| formula | symmetry | case | method | result |
|---|---|---|---|---|
| rhombohedral Cu3VSeS3 | #160 | - | r2SCAN meta-GGA | absolute value of eQV_zz/h at the vanadium nucleus 0.845 MHz; highest NQR transition frequency for V 0.181 MHz; selenium electric field gradient (Vzz) -2.34 ×10²¹ V/m²; (Vxx − Vyy)/Vzz at the Se site 0.00; sulfur electric field gradient (Vzz) -2.35 ×10²¹ V/m²; (Vxx − Vyy)/Vzz at the S site 0.05 |
| rhombohedral Cs4BeSb2 | #166 | - | r²SCAN+rVV10 | beryllium electric field gradient (Vzz) -1.04 ×10²¹ V/m²; (Vxx − Vyy)/Vzz at the Be site 0.00; absolute value of eQV_zz/h at the beryllium nucleus 1.33 MHz; highest NQR transition frequency for Be 0.667 MHz; antimony electric field gradient (Vzz) -3.83 ×10²¹ V/m²; (Vxx − Vyy)/Vzz at the Sb site 0.00 |
| orthorhombic La4O4Se2S | #38 | - | r2SCAN meta-GGA | m*_DOS (electrons) 0.84 m₀; conduction-band effective DOS at 300 K 1.9e+19 cm^-3; spacing of the two lowest CBs 1.09 eV; effective mass of holes 1.2 m₀; mdh* 1.7 m₀; effective density of states at the valence band edge at 300 K 5.7e+19 cm^-3 |
| trigonal Co6NiGe2Si2 | #156 | - | SevenNet-l3i5 (machine-learned potential) | second-order elastic constant C44 44.25 GPa; ν (Hill average) 0.396; polycrystalline P-wave velocity 5.324 km/s; aggregate shear-wave velocity VS 2.212 km/s; elastic Debye temperature θD 326.7 K |
| monoclinic Na3Sc2AlSe6 | #12 | - | r2SCAN meta-GGA | scandium electric field gradient (Vzz) 0.36 ×10²¹ V/m²; (Vxx − Vyy)/Vzz at the Sc site 0.09; absolute value of eQV_zz/h at the scandium nucleus 1.89 MHz; highest NQR transition frequency for Sc 0.405 MHz; aluminum electric field gradient (Vzz) -0.26 ×10²¹ V/m²; (Vxx − Vyy)/Vzz at the Al site 0.26 |
| monoclinic K2BiInS4 | #10 | - | r²SCAN+rVV10 | splitting of the top two valence bands 0.62 eV |
| orthorhombic Ti4FeRu | #38 | - | r2SCAN meta-GGA | volume 15 Å³/atom |
| CuO | P42/mmc | +1.2% uniaxial strain along [001] | r2SCAN meta-GGA | ρλ perpendicular to the c-axis 16.18 10⁻¹⁶ Ω m²; ρλ figure of merit for c-axis transport 8.009 10⁻¹⁶ Ω m²; strain energy per atom 1.238 meV/atom; axial stress under uniaxial loading (tensile positive) 3.142 GPa |